- ordered W₀.₅Mo₀.₅Rh [P4/mmm, #123]: r²SCAN lowest zone-centre optic mode frequency (negative when imaginary) 124.8 cm-1, mean linear thermal expansivity at room temperature 6.977 ppm/°C, basal-plane linear expansion coefficient α⊥ at room temperature 5.813 ppm/°C, αc at room temperature 9.304 ppm/°C, macroscopic Grüneisen parameter at room temperature 2.328, Cp (300 K) 48.64 J/(mol K)
- MgYPdAg [F4̄3m, #216]: PET-OMAD-S (machine-learned potential) lowest zone-centre optic mode frequency (negative when imaginary) 73.11 cm-1, mean linear thermal expansivity at room temperature 18.01 ppm/°C, macroscopic Grüneisen parameter at room temperature 2.120, Cp (300 K) 99.44 J/(mol K), entropy S at T = 298.15 K 168.24 J/(mol K)